DFT results

At the PBEsol level, Mn2Cr3AlS8 (R-3m, no. 166) shows a unit-cell volume (hexagonal axes) of 729.2 Å³ and a number of atoms in the cell of 42. According to r2SCAN, HgAlSbSe (R3m) has a unit cell volume (hexagonal axes, 12 atoms) of 353.3 Å³ and a volume per atom of 29.44 Å³. At the r2SCAN level, TiSb3P (Pm, no. 6) shows a cell volume of 120.4 Å³ and a number of atoms in the cell of 5. According to GFN1-xTB (tight binding), In5P3AsSb (Cm, no. 8) has a cell volume of 563.1 Å³ and a number of atoms in the cell of 20. According to r2SCAN, Na3CaAg8 (R3m, no. 160) has a unit cell volume (hexagonal axes) of 755.3 Å³ and a number of formula units Z of 3. According to SevenNet-l3i5 (machine-learned potential), Rb2MgI3Cl (Immm, no. 71) has a unit-cell volume of 562.7 Å³, a number of atoms in the cell of 14 and a volume per atom of 40.19 Å³. At the r2SCAN+rVV10 level, germanium monosulfide (GeS) (Pm, no. 6) shows a conventional cell volume (Z = 6) of 251.2 Å³ and a volume per atom of 20.93 Å³. According to rev-vdW-DF2, Zn3WCl12 (P-31m, no. 162) has a unit cell volume (Z = 1) of 372.0 Å³.